orthorhombic Br2 Cl1 F4 I1 Na4 [Amm2] by PBEsol => min. optical phonon freq. at Γ (imag. as negative) 34.44 cm-1, mean electronic dielectric constant ε_∞ 2.778, n_∞ (orientational average) 1.667
V5Ge [Cmmm] by r2SCAN => min. optical phonon freq. at Γ (imag. as negative) 130.3 cm-1
cubic F6 Pd1 Tl2 [Fm-3m], -1.5% uniaxial strain along [110] by r2SCAN => min. optical phonon freq. at Γ (imag. as negative) 43.79 cm-1, mean electronic dielectric constant ε_∞ 2.993, n_∞ (orientational average) 1.730
orthorhombic B4 Ir2 Ta1 [Immm], on the lattice of TaCo2B4 by r2SCAN => min. optical phonon freq. at Γ (imag. as negative) 135.4 cm-1
Ba6MgZnSe8 [R32] by PBEsol => min. optical phonon freq. at Γ (imag. as negative) 38.47 cm-1, mean electronic dielectric constant ε_∞ 5.803, n_∞ (orientational average) 2.409
monoclinic Al2 As2 Ga1 In1 Sb2 [Pm], -0.75% biaxial strain in the (010) plane by PET-OMAD-S (machine-learned potential) => min. optical phonon freq. at Γ (imag. as negative) 36.15 cm-1
W2Mo5 [I4/mmm] by PET-MAD-S 1.6 (machine-learned potential) => min. optical phonon freq. at Γ (imag. as negative) 77.47 cm-1
tetragonal Hf2 N2 O1 [I4/mmm] by PBEsol => min. optical phonon freq. at Γ (imag. as negative) 170.7 cm-1, lattice thermal conductivity (κ_xx + κ_yy + κ_zz)/3 at room temperature 26.54 W/(m K), κ_L,c(300 K) 17.47 W/(m K), directionally averaged lattice thermal conductivity at room temperature without isotope scattering 26.66 W/(m K)